Calculated properties

According to PBEsol+DMFT, Sc2Ru4GaSn (#123) has a max. long-lived d moment (PM state) of 0.148 μB, a largest instantaneous d-shell magnetic moment of 1.459 μB and a quasiparticle mass enhancement 1/Z of 1.186.

According to PBEsol+DMFT, NiGeO3 (#155) has a max. long-lived d moment (PM state) of 1.875 μB and a largest instantaneous d-shell magnetic moment of 1.910 μB.

At the PBEsol+DMFT level, the (100) surface of CaMnSb2 (P4/nmm) (6.4 Å film) (remark: not the ground state) shows a max. long-lived d moment (PM state) of 2.923 μB and a largest instantaneous d-shell magnetic moment of 3.213 μB.

At the PBEsol+DMFT level, CaPd2P4 (#139) shows a max. long-lived d moment (PM state) of 0.017 μB, a largest instantaneous d-shell magnetic moment of 0.714 μB and a quasiparticle mass enhancement 1/Z of 1.013.

At the PBEsol+DMFT level, YRu2Cd3 (#191) (at a pressure of 20 GPa) shows a max. long-lived d moment (PM state) of 0.199 μB, a largest instantaneous d-shell magnetic moment of 1.446 μB and a quasiparticle mass enhancement 1/Z of 1.195.

According to PBEsol+DMFT, Ni3Li (I4/mmm) has a max. long-lived d moment (PM state) of 0.290 μB, a largest instantaneous d-shell magnetic moment of 1.007 μB and a quasiparticle mass enhancement 1/Z of 2.184.

At the PBEsol+DMFT level, SrRu2SiAs (I4mm) shows a max. long-lived d moment (PM state) of 0.069 μB, a largest instantaneous d-shell magnetic moment of 1.420 μB and a quasiparticle mass enhancement 1/Z of 1.111.

According to PBEsol+DMFT, SrPbFeTaO6 (F-43m) (remark: not the ground state) has a max. long-lived d moment (PM state) of 4.685 μB and a largest instantaneous d-shell magnetic moment of 4.714 μB.

At the PBEsol+DMFT level, La2CuO4 (Cmce) (+3% uniaxial strain along [010]) shows a max. long-lived d moment (PM state) of 0.770 μB and a largest instantaneous d-shell magnetic moment of 0.912 μB.

According to PBEsol+DMFT, Ti4NiGaN2 (#187) ([1-100] axis strained by -1.5%, remaining dimensions unchanged) has a max. long-lived d moment (PM state) of 0.120 μB, a largest instantaneous d-shell magnetic moment of 1.548 μB and a quasiparticle mass enhancement 1/Z of 1.215.

At the PBEsol+DMFT level, NbPt4Se8Te2 (#156) (at a pressure of 1 GPa) shows a max. long-lived d moment (PM state) of 0.301 μB, a largest instantaneous d-shell magnetic moment of 1.769 μB and a quasiparticle mass enhancement 1/Z of 1.115.

According to PBEsol+DMFT, Pd3Co2AgIn2 (#160) has a max. long-lived d moment (PM state) of 1.928 μB and a largest instantaneous d-shell magnetic moment of 1.997 μB.

At the PBEsol+DMFT level, Hf2MnCo3 (#194) (remark: not the ground state) shows a max. long-lived d moment (PM state) of 1.090 μB and a largest instantaneous d-shell magnetic moment of 2.295 μB.

At the PBEsol+DMFT level, the (100) surface of Cr2As (#129) (5.2-Å-thick slab) shows a max. long-lived d moment (PM state) of 3.754 μB and a largest instantaneous d-shell magnetic moment of 3.943 μB.

At the PBEsol+DMFT level, Fe4Pt4Ni5 (#2) shows a max. long-lived d moment (PM state) of 2.684 μB and a largest instantaneous d-shell magnetic moment of 2.874 μB.

At the PBEsol+DMFT level, Nb4AuC2S (#187) shows a max. long-lived d moment (PM state) of 0.072 μB, a largest instantaneous d-shell magnetic moment of 1.694 μB and a quasiparticle mass enhancement 1/Z of 1.078.

According to PBEsol+DMFT, BaPbHfNbO6 (P4/nmm) has a max. long-lived d moment (PM state) of 0.404 μB, a largest instantaneous d-shell magnetic moment of 1.480 μB and a quasiparticle mass enhancement 1/Z of 1.409.

At the PBEsol+DMFT level, P_Cu in LaCuO3 (#167) (substitution level 1/8) shows a max. long-lived d moment (PM state) of 0.216 μB and a largest instantaneous d-shell magnetic moment of 0.958 μB.

According to PBEsol+DMFT, the (100) surface of HfFeP (#62) (9.3-Å-thick slab) has a max. long-lived d moment (PM state) of 0.262 μB, a largest instantaneous d-shell magnetic moment of 1.732 μB and a quasiparticle mass enhancement 1/Z of 1.225.

At the PBEsol+DMFT level, MnLi4Au (#65) (remark: not the ground state) shows a max. long-lived d moment (PM state) of 3.640 μB and a largest instantaneous d-shell magnetic moment of 3.715 μB.

According to PBEsol+DMFT, La2Ir3NiP4 (#115) (applied [110]–[001] shear of +2.4%) has a max. long-lived d moment (PM state) of 0.101 μB and a largest instantaneous d-shell magnetic moment of 0.994 μB.

According to PBEsol+DMFT, NbZn2 (P6/mmm) has a max. long-lived d moment (PM state) of 0.120 μB, a largest instantaneous d-shell magnetic moment of 1.810 μB and a quasiparticle mass enhancement 1/Z of 1.149.

At the PBEsol+DMFT level, Ti2RuNiAl2 (#187) shows a max. long-lived d moment (PM state) of 0.196 μB, a largest instantaneous d-shell magnetic moment of 1.614 μB and a quasiparticle mass enhancement 1/Z of 1.228.

At the PBEsol+DMFT level, Fe substituting for Zn in chalcopyrite ZnGeAs2 (I-42d) (1 in 8) shows a max. long-lived d moment (PM state) of 3.759 μB and a largest instantaneous d-shell magnetic moment of 3.826 μB.

According to PBEsol+DMFT, Cu2AuGaSe4 (I-42m) (+2% biaxial strain in the (100) plane, other dimensions held) has a max. long-lived d moment (PM state) of 0.014 μB, a largest instantaneous d-shell magnetic moment of 0.366 μB and a quasiparticle mass enhancement 1/Z of 1.004.

At the PBEsol+DMFT level, TaFePtPd (I-4m2) (-1% biaxial strain in the (001) plane) shows a max. long-lived d moment (PM state) of 1.922 μB, a largest instantaneous d-shell magnetic moment of 2.360 μB and a quasiparticle mass enhancement 1/Z of 3.655.

At the PBEsol+DMFT level, the (100) surface of Zr2TiGa2 (#127) (7.0-Å-thick slab) shows a max. long-lived d moment (PM state) of 0.676 μB, a largest instantaneous d-shell magnetic moment of 1.735 μB and a quasiparticle mass enhancement 1/Z of 1.251.

At the PBEsol+DMFT level, molybdenum trisulfide (#74) (-2% (001) biaxial strain) shows a max. long-lived d moment (PM state) of 0.422 μB, a largest instantaneous d-shell magnetic moment of 1.811 μB and a quasiparticle mass enhancement 1/Z of 1.310.

At the PBEsol+DMFT level, MnFe2PtNi2 (#99) ((001) plane strained biaxially by +2%, remaining dimensions unchanged) shows a max. long-lived d moment (PM state) of 3.555 μB and a largest instantaneous d-shell magnetic moment of 3.711 μB.

According to PBEsol+DMFT, TaFe2B (#63) has a max. long-lived d moment (PM state) of 0.835 μB, a largest instantaneous d-shell magnetic moment of 1.906 μB and a quasiparticle mass enhancement 1/Z of 2.171.

At the PBEsol+DMFT level, SrRu2O6 (#162) shows a max. long-lived d moment (PM state) of 0.793 μB, a largest instantaneous d-shell magnetic moment of 1.859 μB and a quasiparticle mass enhancement 1/Z of 1.934.

According to PBEsol+DMFT, Zr substituting for Ti (13-fold site) in Ti4MnCu (P4/mmm) (1 in 16) has a max. long-lived d moment (PM state) of 0.435 μB and a largest instantaneous d-shell magnetic moment of 1.880 μB.